Simulation summary

Within r2SCAN meta-GGA, PtAuZn2 (space group P4/mmm) is found to have a total magnetic moment per atom of 0.00 Bohr magnetons per atom.

Within r2SCAN meta-GGA, Co5Ru3P4 (space group Pm) is found to have a total magnetic moment per atom of 0.49 Bohr magnetons per atom.

Rb4AuF5 (space group R-3m) was studied in r2SCAN meta-GGA, where its total magnetic moment per atom equals 0.00 Bohr magnetons per atom.

Within r2SCAN+rVV10, Ca2ZnGe2O7 (space group P-421m) is found to have a total magnetic moment per atom of 0.00 Bohr magnetons per atom.

Cs5Na3Se4 (space group R3) was studied in DFT (PBE), where its total magnetic moment per atom equals 0.00 Bohr magnetons per atom.

Within r2SCAN+rVV10, TaV4Ru3 (space group Im-3m) is found to have a total magnetic moment per atom of 0.00 Bohr magnetons per atom.

Within r2SCAN meta-GGA, AgO2 (space group P42/mmc) is found to have a total magnetic moment per atom of 0.00 Bohr magnetons per atom.

CsCuBr3 (space group C2221) was studied in r2SCAN+rVV10, where its total magnetic moment per atom equals 0.00 Bohr magnetons per atom.

CsAgICl (space group Cmc21) was studied in r2SCAN+rVV10, where its total magnetic moment per atom equals 0.00 Bohr magnetons per atom.

Within r2SCAN meta-GGA, W3O6(BO3)2 (space group P1) is found to have a total magnetic moment per atom of 0.00 Bohr magnetons per atom.

HfTaN2 (space group R-3m) was studied in r2SCAN meta-GGA, where its total magnetic moment per atom equals 0.00 Bohr magnetons per atom.

Within r2SCAN+rVV10, PbThOSe2 (space group P4/nmm) is found to have a total magnetic moment per atom of 0.00 Bohr magnetons per atom.

Within DFT (PBE), CsMg4Bi3 (space group P4/mmm) is found to have a total magnetic moment per atom of 0.00 Bohr magnetons per atom.

SrCaBe4Si4 (space group P4/mmm) was studied in r2SCAN meta-GGA, where its total magnetic moment per atom equals 0.00 Bohr magnetons per atom.

Within r2SCAN meta-GGA, ScBeC (space group P63/mmc) is found to have a total magnetic moment per atom of 0.00 Bohr magnetons per atom.

Within DFT (PBE), ZrFe6Co4Zn (space group P-4m2) is found to have a total magnetic moment per atom of 1.55 Bohr magnetons per atom.